DFT results

DFT-r2SCAN gives Cs₃RbAu₄O₄ in Imm2 a bulk modulus of 27 GPa. r2SCAN+rVV10 gives the (0001) surface of Bi8S3 in R-3m a surface energy of 0.3 J/m². DFT-HSE06 gives Va_O⁰ in Ca₂LaTaO₆ in R-3 (30-atom cell) a calculated widest gap near the Fermi level of 3.545 eV and a calculated gap between filled and empty levels of 1.464 eV. DFT-r2SCAN predicts that Pb₄Hg₃S₆Se in R3m (on the lattice of Cd4Hg3S6Se) (remark: doubtful: the gap is so narrow that the bands may be inverted) has an electron effective mass of 0.71 electron masses. DFT-r2SCAN gives a La₃CoGaS₇(11-20) slab in P6₃ (outermost layer half a layer of S, subsurface half a layer of Co₂Ga₂S₂, half a layer of S, La, 2 S, S, LaS, La, La, LaS, S, 2 S, La and 2 S) a surface energy of 0.8 J/m². DFT-r2SCAN predicts that Ta₂Ni₃Al in P6₃/mmc has an elastic constant (C11) of 347 GPa, an elastic constant (C12) of 124 GPa, an elastic constant (C13) of 150 GPa, an elastic constant (C33) of 370 GPa and an elastic constant (C44) of 92.8 GPa. HSE06+SOC gives electrons in ordered Hg₀.₅Cd₀.₅S in P-4m2 a Seebeck coefficient at 300 K (doping 1e+18 per cm³) of -225 μV/K, a Seebeck coefficient at 300 K (doping 1e+19 per cm³) of -78 μV/K and a Seebeck coefficient at 300 K (doping 1e+20 per cm³) of -22 μV/K. DFT-r2SCAN gives Hf₅Sn₂C₃ in R-3m a shear modulus of 112 GPa, a Young's modulus of 273 GPa, a Poisson ratio of 0.22, a density of 11.8 g/cm³, a hydrostatic bulk modulus of 162 GPa and a universal anisotropy index of 0.00. DFT-PBEsol gives ordered Cd₀.₄Zn₀.₆Se in R3m a formation energy of -0.6 eV per atom. DFT-r2SCAN gives potassium tetrafluoroargentate(II) in P2₁/c a mean Bader charge (K) of 0.89 e, a mean Bader charge (Ag) of 1.21 e and a mean Bader charge (F) of -0.75 e. DFT-r2SCAN predicts that CaZr2CN2 in P-3m1 has a shear modulus of 145 GPa and a Young's modulus of 347 GPa. DFT-PBEsol gives an Y₂Ni₂Sn(013) slab in Immm (no spin) a work function of 3.6 eV. DFT-r2SCAN gives SbP₃O₉ in Cc a shear modulus of 21.2 GPa, a Young's modulus of 54.8 GPa, a Poisson ratio of 0.29, a density of 3.07 g/cm³, a hydrostatic bulk modulus of 41.9 GPa and a universal anisotropy index of 1.5. DFT-r2SCAN gives Sr₂YbReO₆ in Fm-3m a log moment slope with log volume of -0.33 and a hydrostatic bulk modulus of 152 GPa. DFT-r2SCAN predicts that IrTaO4 in I41md (remark: signs depend on the cell's orientation) has an ions' part of the Pockels coefficient (r33) of -3.67 pm/V, an ions' part of the Pockels coefficient (r51) of -4.58 pm/V and an ions' part of the Pockels coefficient (r13) of -0.29 pm/V. DFT-r2SCAN predicts that Ti6CrGa5 in Immm has a magnetisation of 0.10 T and a spin polarisation at Fermi level of 4 %. r2SCAN+rVV10 shifted to the HSE06 gap gives C₆H₃O₂NCl₂ in P-1 a refractive index at 589 nm (perpendicular to the ac plane) of 1.58, a refractive index at 589 nm (at 25° from c) of 1.97 and a refractive index at 589 nm (at 45° from a) of 2.14. r2SCAN+rVV10 gives Ga2ZrBr4Cl2 in C2/m a field gradient Vzz (Cl) of 6.59 ×10²¹ V/m², a field gradient's asymmetry (Cl) of 0.25, a quadrupole coupling size (Cl) of 13.0 MHz and a highest NQR line (Cl) of 6.58 MHz. DFT-r2SCAN predicts that PaOS in P4/nmm has a field gradient Vzz (O) of 1.04 ×10²¹ V/m², a field gradient's asymmetry (O) of 0.42, a quadrupole coupling size (O) of 0.643 MHz, a highest NQR line (O) of 0.187 MHz, a field gradient Vzz (S) of -2.25 ×10²¹ V/m² and a field gradient's asymmetry (S) of 0.12. EAM (force field) gives niobium in Fddd (+0.75% biaxial strain in the (010) plane) a lowest optical phonon at the zone centre (negative if imaginary) of 106.5 cm⁻¹. DFT-r2SCAN predicts that Ti7Bi4 in C2/m has a states at the Fermi level per eV per atom of its element (Ti 3d) of 0.83, a states at the Fermi level per eV per atom of its element (Bi 6s) of 0.008 and a states at the Fermi level per eV per atom of its element (Bi 6p) of 0.13. r2SCAN+rVV10 predicts that Rb₃ScU₂Se₆ in C2/m has a mean Bader basin volume (Rb) of 28.2 Å³, a mean Bader basin volume (Sc) of 11.5 Å³, a mean Bader basin volume (U) of 22.8 Å³ and a mean Bader basin volume (Se) of 37.3 Å³. DFT-HSE06 gives C₂₀H₁₃ClO₃ in P-1 a calculated least direct gap of 4.06 eV and a calculated band gap with spin-orbit coupling of 4.03 eV. DFT-HSE06 gives an ordered W₀.₅Mo₀.₅Se₂(0001) slab in P-6m2 (outermost layer Se, subsurface Mo, from the bulk band edges) a surface electron affinity of 3.8 eV.